We ran rev-vdW-DF2 on ordered WS₁.₅Te₀.₅ in No. 156 and found that its unit cell volume (6 atoms) is 117.6 Å³ and its volume per atom is 19.61 Å³.
We ran PET-OMATPES (a learned potential that was trained on r2SCAN), at its own relaxed structure and not DFT's on rock-salt NaCl in Fm-3m and found that its unit cell volume (Z = 4) is 174.2 Å³.
When rutile MgF2 in P42/mnm is calculated with PET-OMat-S (machine-learned potential), the volume of the conventional unit cell is 68.16 Å³ and the number of formula units Z is 2.
We ran PET-OMat-S (machine-learned potential) on TaCo₂Ag in No. 225 and found that its volume of the unit cell (Z = 4) is 219.8 Å³ and its volume per atom is 13.73 Å³.